DFT results

We ran r²SCAN on Ta2MoCr (#123) and found that its unit cell volume is 63.12 Å³, its number of formula units Z is 1 and its volume per atom is 15.78 Å³.
We ran PET-MAD-S 1.6 (machine-learned potential) on NaICl2 (#194) and found that its unit cell volume is 255.1 Å³, its number of formula units Z is 2 and its volume per atom is 31.88 Å³.
We ran PET-MAD-S 1.6 (machine-learned potential) on Hf3Nb5C7N (#38) and found that its unit cell volume is 371.2 Å³ and its number of atoms in the cell is 32.
When CoPd3Ni2 (Amm2) is calculated with EAM (force field), the unit cell volume (Z = 2) is 158.8 Å³.
We ran GGA-PBEsol on ZrSe (P63/mmc) and found that its unit cell volume (4 atoms) is 77.09 Å³.
When EuCoTeO6 (#163) is calculated with r²SCAN+U, the unit cell volume is 220.9 Å³ and the number of atoms in the cell is 18.
We ran GGA-PBE on dreyerite (BiVO4) and found that its unit cell volume is 354.1 Å³ and its number of formula units Z is 4.
When GeMoO2 (#166) is calculated with vdW-DF-cx, the unit cell volume (hexagonal axes, Z = 3) is 141.0 Å³.
When Hf3Co2In3 (#189) is calculated with MACE-MPA-0 (machine-learned potential), the unit cell volume is 148.0 Å³ and the number of atoms in the cell is 8.
We ran PET-OMAD-S (machine-learned potential) on Cs2Rh2NiS4 (#67) and found that its unit cell volume is 867.8 Å³ and its number of formula units Z is 4.
When Ti3CrAl2 (#65) is calculated with r²SCAN, the unit cell volume is 365.0 Å³ and the number of formula units Z is 4.
We ran SOGGA on VTi3C2Si2 (Pmm2) and found that its unit cell volume is 102.4 Å³ and its number of atoms in the cell is 8.
We ran r²SCAN+rVV10 on GaBF4 (I-42m) and found that its unit cell volume is 177.7 Å³ and its number of formula units Z is 2.
When ordered In0.25Ga0.75P0.75As0.25 (#156) is calculated with GGA-PBEsol, the unit cell volume (8 atoms) is 176.1 Å³.
When V6Mo (#148) is calculated with GGA-PBEsol, the unit cell volume (hexagonal axes) is 278.7 Å³ and the number of atoms in the cell is 21.
We ran HSE on rhombohedral perovskite BiAlO3 and found that its unit cell volume (hexagonal axes) is 333.0 Å³ and its number of formula units Z is 6.
When ordered NaTa0.5Nb0.5O3 (#148) is calculated with GGA-PBE, the unit cell volume (hexagonal axes) is 365.5 Å³, the number of atoms in the cell is 30 and the volume per atom is 12.18 Å³.
When HfZr2SnO8 (#21) is calculated with MACE-MPA-0+D3(BJ) (machine-learned potential), the unit cell volume is 345.8 Å³ and the number of atoms in the cell is 24.
We ran GGA-PBEsol on Ti3TaSi4 (#47) and found that its unit cell volume (Z = 1) is 115.8 Å³.
When ordered Cs0.25K0.25Rb0.5MgP (#107) is calculated with LDA, the unit cell volume (24 atoms) is 615.8 Å³.
We ran r²SCAN on cubic perovskite CsCaF3 and found that its unit cell volume is 92.70 Å³ and its number of atoms in the cell is 5.
We ran GGA-PBEsol on Cu2GaAlS4 (#1) (remark: doubtful: it relaxed to a cell whose proportions differ from the given one's by over 8%) and found that its unit cell volume is 291.3 Å³ and its number of formula units Z is 2.
When NbAuLi (#67) is calculated with SG4, the unit cell volume is 197.8 Å³ and the number of atoms in the cell is 12.
We ran r²SCAN on AgReF6 (#148) and found that its unit cell volume (hexagonal axes) is 370.8 Å³ and its number of atoms in the cell is 24.
When BaRhBiO6 (#163) is calculated with GGA-PBEsol, the unit cell volume is 291.1 Å³, the number of atoms in the cell is 18 and the volume per atom is 16.17 Å³.
When ZnPtAs (#216) is calculated with HSE, the unit cell volume is 211.8 Å³, the number of formula units Z is 4 and the volume per atom is 17.65 Å³.
When RbSH (#87) is calculated with r²SCAN+rVV10, the unit cell volume (24 atoms) is 529.4 Å³ and the volume per atom is 22.06 Å³.
We ran SevenNet-0 (machine-learned potential) on V2GaC MAX phase and found that its unit cell volume (Z = 2) is 96.07 Å³ and its volume per atom is 12.01 Å³.
We ran GGA-PBEsol on ScGa2AlO6 (#146) and found that its unit cell volume (hexagonal axes, 30 atoms) is 295.1 Å³.
When LaYSi2 (#38) is calculated with r²SCAN, the unit cell volume is 191.2 Å³ and the number of atoms in the cell is 8.
When ordered Na0.5Li0.5NbO3 (#146) is calculated with GGA-PBEsol, the unit cell volume (hexagonal axes, 30 atoms) is 340.8 Å³ and the volume per atom is 11.36 Å³.
We ran GGA-PBE on ordered GaP0.5As0.5 (#115) and found that its unit cell volume (8 atoms) is 177.8 Å³.